Calculated properties

## O8 Ti1 Zr3 in #121
r²SCAN results
depth of the self-trapped electron's level: 1.71 eV
electron self-trapping energy: 0.80 eV
depth of the level of an electron self-trapped on Zr: 0.00 eV